Crystal; Symmetry; Theory; Result
ZrIn; No. 129; DFT-r2SCAN; "volume of the unit cell (Z = 2) 92.80 Å³; volume per atom 23.20 Å³"
Pt3Au3NiSn; No. 38; DFT-PBEsol; "volume of the unit cell 253.3 Å³; number of formula units Z 2; volume per atom 15.83 Å³"
NbRu5PtAl5; No. 119; DFT-HSE06; volume of the unit cell (24 atoms) 327.4 Å³
TaNbGa2; No. 6; DFT-r2SCAN; volume of the unit cell (4 atoms) 65.27 Å³
Y2Ag2Te; No. 187; DFT (LDA); "volume of the unit cell (Z = 1) 123.4 Å³; volume per atom 24.68 Å³"
SnGeS4; No. 65; DFT-PBE; "volume of the unit cell 269.3 Å³; number of formula units Z 2"
RbHf5N6; No. 166; DFT-r2SCAN; volume of the unit cell (hexagonal axes, 36 atoms) 466.6 Å³
Na3RhH4; No. 139; PBE0; "volume of the unit cell (Z = 2) 192.8 Å³; volume per atom 12.05 Å³"
NbVN2; No. 51; DFT-PBE; volume of the unit cell (Z = 2) 78.05 Å³
Ag2Zn2In2Te3Se3; No. 1; DFT-r2SCAN; "volume of the unit cell 348.9 Å³; number of formula units Z 1"
Zr8PdPt7Sn2Ge2Si4; No. 8; PET-MAD-S 1.6 (machine-learned potential); volume of the unit cell (48 atoms) 949.5 Å³
CoGa2; No. 70; DFT-r2SCAN; "volume of the unit cell 673.4 Å³; number of atoms in the cell 48; volume per atom 14.03 Å³"
MnFeAl; P4/nmm; N12; "volume of the unit cell 67.96 Å³; number of formula units Z 2"
zinc-blende cadmium selenide; -; DFT-r2SCAN; volume of the unit cell (Z = 4) 231.8 Å³
MgSn2S3; No. 139; DFT-HSE06; "volume of the unit cell 280.6 Å³; number of formula units Z 2; volume per atom 23.39 Å³"
fcc iridium; -; CHGNet 0.3.0 (machine-learned potential); "volume of the unit cell 58.25 Å³; number of atoms in the cell 4"